Simulation summary

Task: estimate the r²SCAN result for rhombohedral Gd6BiO12(0001) [R-3] (3 O termination above 3 O and 3 Gd).
Answer: isotropic part of the surface stress tensor (positive for tension) 1.9 N/m

Task: estimate the r²SCAN result for the (0001) surface of SrCu4As2 [R-3m] (ending in half a plane of Sr over As).
Answer: isotropic part of the surface stress tensor (positive for tension) 0.6 N/m

Q: What does r²SCAN give for orthorhombic Ba5Mg2(010) [Ibam] (Ba termination above Mg)?
A: The isotropic part of the surface stress tensor (positive for tension) is 0.1 N/m.

Task: estimate the r²SCAN result for the (100) surface of HfAu [P4/nmm] (ending in half a plane of HfAu over HfAu).
Answer: isotropic part of the surface stress tensor (positive for tension) 2.1 N/m

Q: What does r²SCAN+rVV10 give for the (10-1) surface of Ba2SnS4 [P21/c] (ending in 2 S over S)?
A: The isotropic part of the surface stress tensor (positive for tension) is 0.6 N/m.

Q: What does r²SCAN give for cubic ZrHg3(110) [Pm-3m] (half a plane of Hg termination above ZrHg)?
A: The isotropic part of the surface stress tensor (positive for tension) is 0.9 N/m.

Task: estimate the r²SCAN+rVV10 result for tetragonal BaTe3(110) [P-42_1m] (half a plane of Ba termination above Te).
Answer: isotropic part of the surface stress tensor (positive for tension) -0.1 N/m

Q: What does r²SCAN+U give for the (10-10) surface of MnInO3 [P63cm] (ending in O over MnInO, O and MnInO3)?
A: The isotropic part of the surface stress tensor (positive for tension) is 0.8 N/m.

Q: What does r²SCAN give for orthorhombic AgCu2PS4(120) [Pmn2_1] (CuS termination above Ag, S and 2 S)?
A: The isotropic part of the surface stress tensor (positive for tension) is -0.1 N/m.

Task: estimate the r²SCAN result for cubic Ba6In2O(111) [Fm-3m] (Ba3In termination above O).
Answer: isotropic part of the surface stress tensor (positive for tension) 0.3 N/m

Task: estimate the r²SCAN result for tetragonal ZrCuGe2(100) [P4/nmm] (ZrCuGe2 termination above ZrCuGe2).
Answer: isotropic part of the surface stress tensor (positive for tension) 0.8 N/m

Task: estimate the r²SCAN result for tetragonal Ru3Si(100) [P4/mmm] (half a plane of Ru termination above RuSi).
Answer: isotropic part of the surface stress tensor (positive for tension) 2.4 N/m

Q: What does r²SCAN give for orthorhombic Mn2CoAl2B2(001) [Cmmm] (half a plane of Mn2Co termination above Al2B2)?
A: The isotropic part of the surface stress tensor (positive for tension) is 1.4 N/m.

Q: What does r²SCAN+rVV10 give for orthorhombic SbAsS3(001) [Pnma] (S termination above AsS)?
A: The isotropic part of the surface stress tensor (positive for tension) is 0.1 N/m.

Q: What does r²SCAN give for the (110) surface of alpha-VIr [Cmmm] (ending in V over Ir)?
A: The isotropic part of the surface stress tensor (positive for tension) is 3.7 N/m.

Task: estimate the r²SCAN result for rhombohedral Mo6SbS8(01-12) [R-3] (S termination above half a plane of S and Mo).
Answer: isotropic part of the surface stress tensor (positive for tension) -0.2 N/m

Q: What does r²SCAN give for body-centered tetragonal In(110) (In termination above In)?
A: The isotropic part of the surface stress tensor (positive for tension) is 0.9 N/m.

Q: What does r²SCAN give for orthorhombic CuAl(100) [Pnma] (Al termination above Cu)?
A: The isotropic part of the surface stress tensor (positive for tension) is -0.5 N/m.

Q: What does r²SCAN give for scheelite-type KReO4(101) (K termination above O)?
A: The isotropic part of the surface stress tensor (positive for tension) is 0.0 N/m.

Q: What does r²SCAN give for cubic Au2ZrAl(111) [Fm-3m] (half a plane of Al termination above Au)?
A: The isotropic part of the surface stress tensor (positive for tension) is 1.8 N/m.

Task: estimate the r²SCAN result for orthorhombic Cu7Ag(110) [Cmmm] (half a plane of Ag termination above Cu).
Answer: isotropic part of the surface stress tensor (positive for tension) 1.8 N/m

Task: estimate the r²SCAN result for orthorhombic FeIr2(001) [Cmcm] (FeIr2 termination above FeIr2).
Answer: isotropic part of the surface stress tensor (positive for tension) 3.1 N/m

Q: What does r²SCAN give for the (201) surface of Pd5Al3 [Pbam] (ending in PdAl over Pd)?
A: The isotropic part of the surface stress tensor (positive for tension) is 2.5 N/m.

Q: What does r²SCAN give for the (101) surface of D022 HfGa3 [I4/mmm] (ending in half a plane of Ga over Ga and Hf)?
A: The isotropic part of the surface stress tensor (positive for tension) is 1.8 N/m.

Q: What does r²SCAN give for the (001) surface of Sc6Zr2O [C2/m] (ending in half a plane of O over 2 Sc)?
A: The isotropic part of the surface stress tensor (positive for tension) is -0.6 N/m.

Task: estimate the r²SCAN result for orthorhombic SmAuAl(100) [Pnma] (Sm termination above Al).
Answer: isotropic part of the surface stress tensor (positive for tension) 0.5 N/m

Q: What does r²SCAN give for orthorhombic LuSn2(001) [Cmcm] (LuSn2 termination above LuSn2)?
A: The isotropic part of the surface stress tensor (positive for tension) is 1.2 N/m.

Task: estimate the r²SCAN result for monoclinic Sr3CuIrO6(010) [C2/c] (Sr2O2 termination above Sr).
Answer: isotropic part of the surface stress tensor (positive for tension) 2.0 N/m

Task: estimate the r²SCAN result for orthorhombic NdPS(001) [Pnma] (S termination above S and Nd) (remark: 4f levels left out).
Answer: isotropic part of the surface stress tensor (positive for tension) 2.6 N/m

Q: What does r²SCAN give for the (0001) surface of NbFe6Ge6 [P6/mmm] (ending in half a plane of Ge over Ge)?
A: The isotropic part of the surface stress tensor (positive for tension) is 2.6 N/m.

Q: What does r²SCAN give for orthorhombic FeCo5Al6(010) [Cmmm] (Co2Al2 termination above FeCoAl2)?
A: The isotropic part of the surface stress tensor (positive for tension) is 1.1 N/m.

Task: estimate the r²SCAN+rVV10 result for the (1110) surface of MgHg4Te5 [I-4m2] (ending in MgHg4Te5 over MgHg4Te5).
Answer: isotropic part of the surface stress tensor (positive for tension) 0.3 N/m